r2SCAN gives monoclinic Cu3AsSe3S (Cm) a magnetic moment of 0.00 μB per formula unit.

r2SCAN gives HgSi2O4 (F-43m) a magnetic moment of 0.00 μB per formula unit.

r²SCAN+rVV10 predicts that orthorhombic Zn2O(CN2) (Pmn21) has a magnetic moment of 0.00 μB per formula unit.

v2-sregTM predicts that rhombohedral Dy2AuAl6Si4 (R-3m) (remark: not the ground state) has a magnetic moment of 8.91 μB per formula unit.

HSE03 gives cubic Mo4GaS8 (F-43m) a magnetic moment of 1.00 μB per formula unit.

vdW-DF gives monoclinic Pt5Ni4 (C2/m) a magnetic moment of 4.38 μB per formula unit.

rev-vdW-DF2 gives monoclinic Ga3AsTeSe2 (Cm) a magnetic moment of 0.00 μB per formula unit.

r²SCAN+rVV10 predicts that monoclinic Na2Tl2SiSe4 (C2/c) has a magnetic moment of 0.00 μB per formula unit.

r2SCAN gives monoclinic Ti4V2C3S3 (C2/c) a magnetic moment of 0.00 μB per formula unit.

PBEsol gives CoAgInSb (Pmn21) (remark: another spin order may be lower) a magnetic moment of 0.52 μB per formula unit.

r²SCAN+U gives tetragonal Cu2ZnO4 (I41/amd) a magnetic moment of 0.00 μB per formula unit.

HSE06 gives rhombohedral RbAc6P5Te2 (R-3m) a magnetic moment of 0.00 μB per formula unit.